First-principles data

ZrScTi2V2Ru2 (P-4m2) by r²SCAN+D3(BJ) -> net magnetic moment 0.00 μB per formula unit
Ta2WB2 (P4/mbm) by r2SCAN -> net magnetic moment 0.00 μB per formula unit
Fe2Co2Cu5Au3 (Cm) by PBEsol (remark: another spin order may be lower) -> net magnetic moment 8.88 μB per formula unit
Cu2CdGeTeSe3 (Cm) by r²SCAN+rVV10 -> net magnetic moment 0.00 μB per formula unit
Cs2AgBi (Cmcm) by r²SCAN+rVV10 -> net magnetic moment 0.00 μB per formula unit
Zr6Ti3VAg2 (I4mm) by LDA -> net magnetic moment 0.00 μB per formula unit
Li2Zn3SnN4 (I-42m) by HSE06 -> net magnetic moment 0.00 μB per formula unit
zincblende InP (F-43m) by HSE06+D3 -> net magnetic moment 0.00 μB per formula unit
Pt9Te7 (R3m) by r²SCAN+rVV10 -> net magnetic moment 0.00 μB per formula unit
Co2Ag3Ru3 (Amm2) by LDA (remark: another spin order may be lower) -> net magnetic moment 1.11 μB per formula unit
V2SiO6 (Fdd2) by r²SCAN+U -> net magnetic moment 0.00 μB per formula unit
La2Zr2O5Se2 (I4/mmm) by r2SCAN -> net magnetic moment 0.00 μB per formula unit
MnFe8Pd2Ni (Pmm2) by HSE06 (remark: another spin order may be lower) -> net magnetic moment 29.61 μB per formula unit
CuWO4 (P-1) by mBJ (remark: other calculations of this phase find no net moment) -> net magnetic moment 1.00 μB per formula unit
V5Fe4Zn (P4/mmm) by r2SCAN -> net magnetic moment 0.00 μB per formula unit
Li4Co3Sn3Sb2O16 (Cm) by r²SCAN+U+rVV10 -> net magnetic moment 0.00 μB per formula unit
tetragonal spinel Zn2GeO4 by r²SCAN+rVV10 -> net magnetic moment 0.00 μB per formula unit
ScFe4P2 (P42/mnm) by r2SCAN -> net magnetic moment 7.16 μB per formula unit
Fe3Co2 (Fmmm) by PBEsol (remark: another spin order may be lower) -> net magnetic moment 10.60 μB per formula unit
BePt2S3 (I-4m2) by r2SCAN -> net magnetic moment 0.00 μB per formula unit
ZrI2 (P63/mmc) by r2SCAN -> net magnetic moment 0.00 μB per formula unit
PdPt4Cd4 (I4/mmm) by r2SCAN -> net magnetic moment 0.00 μB per formula unit
MnGa2AsO8 (Cmmm) by r²SCAN+U -> net magnetic moment 2.34 μB per formula unit
cubic Laves phase LaAl2 by PBEsol -> net magnetic moment 0.00 μB per formula unit
ZnCrO3 (R-3) by GAM (remark: another spin order may be lower) -> net magnetic moment 2.0 μB per formula unit
EuFe2As2 (I4/mmm) by r2SCAN -> net magnetic moment 0.00 μB per formula unit
Hf2V2CN3 (P4/mmm) by PBEsol (remark: doubtful; another spin order may be lower) -> net magnetic moment 1.28 μB per formula unit
double perovskite La2MgZrO6 by r2SCAN -> net magnetic moment 0.00 μB per formula unit
LiBaYSe3 (P21/m) by r²SCAN+rVV10 -> net magnetic moment 0.00 μB per formula unit
ScZr4C4O (I4/m) by r2SCAN -> net magnetic moment 0.00 μB per formula unit
Mn4Ir7Ge6 (Im-3m) by r2SCAN (remark: the magnetic order is undecided) -> net magnetic moment 18.51 μB per formula unit
LiPdTe (P4/nmm) by r2SCAN -> net magnetic moment 0.00 μB per formula unit